{"compound": "ZnTe (zinc telluride)", "method": "PBE", "unit cell volume [Å³]": 236.0, "number of atoms in the cell": 8}
{"compound": "orthorhombic Li2Ba2AsBi", "space_group": "Pmma", "method": "PET-OMAD-S (machine-learned potential)", "unit cell volume [Å³]": 352.9, "number of atoms in the cell": 12}